First-principles data

Ta3Ru2Al (#123)
functional: SevenNet-l3i5 (machine-learned potential)
ΔHf: -0.3 eV/atom

In2Al3P4Sb (Cm)
functional: r²SCAN
ΔHf: -0.5 eV/atom

Rb3LuF6 (C2/m)
functional: r²SCAN
ΔHf: -3.5 eV/atom

MgHfO3 (R-3)
functional: r²SCAN
ΔHf: -3.4 eV/atom

CaLa4Si3O13 (#173)
functional: r²SCAN
ΔHf: -3.6 eV/atom

CoRuP2 (#31)
functional: r²SCAN
ΔHf: -0.6 eV/atom

CaSc5In6 (#71)
functional: r²SCAN
ΔHf: -0.5 eV/atom

Ba3Si (#62)
functional: r2SCAN+rVV10
ΔHf: -0.3 eV/atom

WRuCo2 (#119)
functional: HSE
remark: doubtful
ΔHf: 0.0 eV/atom

rock-salt TaC
functional: GGA-PBEsol
ΔHf: -0.7 eV/atom
observed: formation enthalpy -34 kcal/mol (cubic face-centered)

D022 VNi3 (#139)
functional: revTPSS
ΔHf: -0.3 eV/atom

RhNi6Cu5 (#71)
functional: r²SCAN
remark: doubtful
ΔHf: 0.1 eV/atom

Sc2CrMo2O12 (Fmm2)
functional: r2SCAN+rVV10
ΔHf: -2.5 eV/atom

δ′-NbN
functional: rev-vdW-DF2
remark: doubtful: it includes the strain energy of another functional's geometry
ΔHf: -1.4 eV/atom
observed: NbN (phase not stated): formation enthalpy -56.2 kcal/mol (298 K)

Hf15SiO32 (#1)
functional: r²SCAN
ΔHf: -3.7 eV/atom

FeAlSb6 (#12)
functional: r2SCAN+rVV10
ΔHf: 0.0 eV/atom

NaLuS2 (R-3m)
functional: HSE
ΔHf: -2.0 eV/atom

Ga2Al6N4Sb3As (#8)
functional: HSE
remark: doubtful: it includes the strain energy of another functional's geometry
ΔHf: -0.4 eV/atom

InSnTe (R-3m)
functional: r²SCAN
ΔHf: -0.3 eV/atom

LaSc3As2P2 (#65), superlattice period 1 + 1
functional: HSE
remark: doubtful: it includes the strain energy of another functional's geometry
ΔHf: -1.6 eV/atom

Zr2Ru5GaB2 (P4/mbm)
functional: r²SCAN
ΔHf: -0.7 eV/atom

Y6ZnTe3S2 (C2/m)
functional: r2SCAN+rVV10
ΔHf: -1.6 eV/atom

KMo14Se4 (P4/mmm)
functional: r²SCAN
ΔHf: -0.2 eV/atom

SnGeS2 (P21/m)
functional: r2SCAN+rVV10
ΔHf: -0.4 eV/atom

Ba3CaLa2Cu6O13 (Cm)
functional: r2SCAN+U
ΔHf: -2.1 eV/atom

LaZrNO2 (#51)
functional: MACE-MPA-0+D3(BJ) (machine-learned potential)
ΔHf: -2.8 eV/atom

CrSn2O6 (#14)
functional: r2SCAN+U+rVV10
ΔHf: -2.0 eV/atom

Mo5Ge3 (#193)
functional: LAK
ΔHf: 0.0 eV/atom

Cu5Ag3 (Amm2)
functional: HSE
ΔHf: 0.1 eV/atom

MgTeO4 (#14)
functional: r2SCAN+rVV10
ΔHf: -1.8 eV/atom

PtZnIn (#216)
functional: r²SCAN
ΔHf: -0.5 eV/atom

CaAgAs (#139)
functional: GGA-PBEsol
ΔHf: -0.7 eV/atom